Compound, Space group, Method, Remark, Formation energy referenced to the I4mm phases of Pb4SnS4Se and Pb4SnS4Te [meV per atom]
Pb8Sn2S8TeSe, Amm2, r2SCAN, doubtful: the cell and its end members may not have kept one structure, 6.248